We ran DFT-r2SCAN on Pt₆Ni₂Mo (C2/m, No. 12) and found that its unscreened plasma energy of the conduction electrons is 3.44 eV, its minimum unscreened ħω_p over polarizations is 3.19 eV, its plasmonic figure of merit −ε′/ε″ at 633 nm is 0.59, its total solar absorptance of an opaque surface is 27 %, its luminous transmittance of a 10 nm thick film is 12 % and its hyperbolic bandwidth is 0.00 eV. We ran DFT-r2SCAN on Au₂Mg₂La₃Si₄ (Immm, No. 71) and found that its unscreened plasma energy of the conduction electrons is 2.51 eV, its minimum unscreened ħω_p over polarizations is 2.07 eV, its lowest bulk plasmon energy is 13.50 eV, its total solar absorptance of an opaque surface is 50 %, its luminous transmittance of a 10 nm thick film is 22 % and its hyperbolic bandwidth is 0.00 eV. When YLaCa₂Se₄ (P2/m, No. 10) is calculated with r²SCAN+rVV10, the unscreened plasma energy of the conduction electrons is 4.04 eV, the minimum unscreened ħω_p over polarizations is 3.37 eV, the lowest bulk plasmon energy is 1.93 eV, the optical transparency window width ΔE above the plasmon is 0.00 eV, the total solar absorptance of an opaque surface is 59 % and the luminous transmittance of a 10 nm thick film is 83 %. We ran DFT-r2SCAN on Sn₃TiLa (P6₃/mmc, No. 194) and found that its unscreened plasma energy of the conduction electrons is 2.39 eV, its lowest bulk plasmon energy is 13.83 eV, its total solar absorptance of an opaque surface is 44 %, its luminous transmittance of a 10 nm thick film is 16 %, its hyperbolic bandwidth is 0.00 eV and its absorptive part ε_2 of the interband dielectric function averaged from 800 to 2500 nm is 32.